{"formula": "palmierite-type Ba3(PO4)2", "case": "O-site Cl, 6c lattice site at (0, 0, 0.33) in reduced coordinates", "xc": "r²SCAN with HSE06 band edges", "remark": "further charges may be stable", "zero phonon line (hole capture at charge -1) [eV]": 4.57, "relaxation energy (hole capture at charge -1) [eV]": 1.86, "mean phonon energy (hole capture at charge -1) [meV]": 72, "lower bound on the Huang Rhys factor (hole capture at charge -1)": 26.0, "classical barrier to nonradiative capture (hole capture at charge -1) [eV]": 0.98, "emission peak if radiative (hole capture at charge -1) [eV]": 2.71}